Compound	Symmetry	Method	G [GPa]	Young's modulus E [GPa]	Poisson coefficient	Theoretical density [g/cc]	Modulus of hydrostatic compression [GPa]	Universal elastic anisotropy index
AlZn	R-3m	r2SCAN	29.0	78.5	0.35	5.03	89.8	1.8